Computed values

Q: What does r²SCAN and HSE06 give for spinel ZnCr2Se4?
A: The highest polar longitudinal frequency is 297 cm-1.

Q: What does PBEsol give for LaScCuSi2 (space group I-4m2)?
A: The lowest optical phonon at the zone centre (negative if imaginary) is 113.8 cm⁻¹, the resistivity from phonons at 300 K (in the basal plane) is 68.05 μΩ cm, the resistivity from phonons at 300 K (along c) is 33.17 μΩ cm, the electron-phonon coupling constant λ is 0.356 and the electrons' mean free path at 300 K is 4.747 nm.

Q: What does r²SCAN with HSE06's shift give for glassy In0.6Sn0.24Si0.16O1.7 (remark: a learned potential made the glass)?
A: The refractive index at 633 nm is 1.993.

Q: What does r²SCAN with HSE06 band edges give for nickel at the gallium position (Ni_Ga) in AgGaSiS4 (space group I-4) (remark: further charges may be stable)?
A: The emission width at 300 K (electron capture at charge 0) is 0.32 eV.

Task: estimate the r2SCAN result for YNiSb2 (space group P4/nmm).
Answer: mean Bader charge (Y) 1.69 e, mean Bader charge (Ni) -0.40 e and mean Bader charge (Sb) -0.64 e

Task: estimate the r²SCAN+rVV10 with HSE06 band edges result for the cubic YSe(100)/trigonal Nd2O2S(0001) interface (remark: this method failed a lab check: a barrier's change between two metals on one substrate; 4f levels left out).
Answer: electron barrier 0.58 eV and hole barrier 3.31 eV

Q: What does r²SCAN+rVV10 with HSE06 band edges give for orthorhombic Ba2ZnSb2(010) grown on trigonal CdAs2O6(10-10)?
A: The valence offset (film less substrate) is 4.64 eV and the conduction offset (film less substrate) is 1.03 eV.

Q: What does the study of adsorption in HSE06 (starting from r²SCAN's structures) give for the (0001) surface of ZrNb2C2 (space group R-3m)?
A: The adsorption energy of O by HSE06 is -2.282 eV.

Q: What does r2SCAN give for TiCo2Pt (space group Fm-3m)?
A: The largest atomic moment is 1.83 μB, the magnetisation is 0.61 T and the size of the spin polarisation at Fermi level is 26 %.

Task: estimate the r²SCAN+rVV10 result for MgInGaSe4 (space group I-4).
Answer: energy of formation -0.9 eV/atom

Task: estimate the r2SCAN result for Nb6GaC4 (space group Cmcm).
Answer: absorption of a small sphere in water (400 to 700 nm) 13 μm²/μm³ and absorption of a small sphere in water (700 to 1350 nm) 4.7 μm²/μm³

Task: estimate the r2SCAN result for ScTa4C4 (space group I4/m).
Answer: electrons per atom (filled shells, Sc 3d) 1.9, band centre from the Fermi level (filled shells, Sc 3d) -2.90 eV, electrons per atom (filled shells, Ta 5d) 3.8, electrons per atom (filled shells, C 2p) 3.3 and band centre from the Fermi level (filled shells, C 2p) -4.80 eV

Task: estimate the r2SCAN result for La2Co2Ge2N (space group C2/m).
Answer: mean Bader basin volume (La) 21.4 Å³, mean Bader basin volume (Co) 13.7 Å³, mean Bader basin volume (Ge) 22.4 Å³ and mean Bader basin volume (N) 12.2 Å³

Task: estimate the r2SCAN result for LaGeBO5 (lanthanum borogermanate) (space group P3_1).
Answer: static permittivity 11

Q: What does r²SCAN+rVV10 give for (AsCl3)3(Cl2) (space group Cm)?
A: The hole mass (along a) is 2.1 m_e, the hole mass (along b) is 4.1 m_e and the hole mass (normal to the ab plane) is 33 m_e.

Task: estimate the r2SCAN result for YPt2Si (space group Cmcm).
Answer: electrons per atom (filled shells, Y 4d) 2.2, band centre from the Fermi level (filled shells, Y 4d) -2.99 eV, electrons per atom (filled shells, Pt 5d) 9.0, band centre from the Fermi level (filled shells, Pt 5d) -3.82 eV, electrons per atom (filled shells, Si 3p) 2.9 and band centre from the Fermi level (filled shells, Si 3p) -4.50 eV

Q: What does r²SCAN+rVV10 give for monolayer InSe on Sn(101)?
A: The unrelaxed work of separation is 0.329 J/m², the spacing is 2.981 Å, the work function of the contact is 4.335 eV and the change of vacuum level on adding the sheet is 0.133 eV.

Task: estimate the r2SCAN result for the (331) surface of PtSi2 (space group Fm-3m).
Answer: surface energy 0.9 J/m2

Q: What does r2SCAN give for CuBe2GaTe4 (space group I-42m)?
A: The lattice thermal conductivity in its best direction at 300 K by the Boltzmann equation in r2SCAN is 20.80 W/(m K).

Q: What does r²SCAN, with HSE06's ε∞ give for K3MnO3 (space group P2_1/c)?
A: The highest vibration at Γ, with the longitudinal shift is 665 cm⁻¹ and the width of negative permittivity between 770 and 1250 cm⁻¹ is 0 cm⁻¹.

Task: estimate the r2SCAN result for PaNS (space group P4/nmm).
Answer: bulk over shear modulus 1.98, longitudinal sound speed 5.30 km/s, transverse sound speed 2.91 km/s, mean sound speed 3.24 km/s, Debye temperature 380 K and minimum lattice thermal conductivity 0.96 W/(m K)

Task: estimate the r²SCAN+rVV10 shifted to the HSE06 gap result for RbAg2BrCl2 (space group P21/m).
Answer: refractive index at long wavelengths 1.87, electronic permittivity 3.49, refractive index at 589 nm 1.92, birefringence at long wavelengths 0.037, birefringence at 589 nm 0.053 and Abbe number 20

Task: estimate the r2SCAN result for ZnHfN2 (space group Pna21).
Answer: shear modulus 50.7 GPa and Young's modulus 137 GPa

Q: What does r2SCAN give for Cr on β-Ga2O3(100)?
A: The interface energy is 1.67 J/m².

Q: What does r2SCAN give for Sc5SbSe4 (space group R-3m)?
A: The energy of formation is -1.7 eV/atom.

Task: estimate the r²SCAN+rVV10 result for I4/mmm Pt2Si(101) on C2/m As2Te3(001) (remark: this method failed a lab check: work of separation).
Answer: work of separation 1.09 J/m²

Task: estimate the PBEsol result for SiC (silicon carbide) (space group P3m1) (-2% equibiaxial strain in (11-20)).
Answer: lattice constant a 3.039 Å, lattice constant c 12.34 Å, density 3.328 g/cm³, mean distance to the nearest neighbour 1.858 Å, shortest distance from Si to its first shell of neighbours 1.856 Å and longest distance from Si to its first shell of neighbours 1.875 Å
In experiments on unstrained SiC (α, P63mc), the density is 3.2 g/cm³ (ceramic, sintered).

Q: What does PET-OMat-S (machine-learned potential) give for NbNi2Al3 (space group P4/mmm)?
A: The lowest optical phonon at the zone centre (negative if imaginary) is 123.7 cm⁻¹.

Q: What does r²SCAN shifted to the HSE06 gap give for cubic double perovskite Sr2InSbO6?
A: The onset of direct absorption at 10 per μm is 5.38 eV, the direct absorption at 589 nm is 0.00 per μm and the efficiency of an ideal solar cell 0.5 μm thick by direct absorption is 0.0 %.

Q: What does r2SCAN give for Ca2Ti6O11N2 (space group Cm)?
A: The hole mass (normal to the ab plane) is 12 m_e, the hole mass (along a) is 14 m_e and the hole mass (along b) is 20 m_e.

Task: estimate the SevenNet-l3i5 (machine-learned potential) result for AgLaPd2Al2 (space group P-3m1).
Answer: shear modulus (Hill average) 22.61 GPa, Young's modulus (Hill average) 62.94 GPa, elastic constant C11 153.1 GPa, elastic constant C12 98.20 GPa, elastic constant C13 72.50 GPa and elastic constant C33 108.1 GPa

Task: estimate the r²SCAN's bands fitted to HSE06's (with spin-orbit coupling) result for stannite Cu2HgSiTe4 (temperature: 300, bands: hse06, carriers: holes, doping: 19).
Answer: band gap of the bands used, in HSE06 with spin-orbit coupling 0.65 eV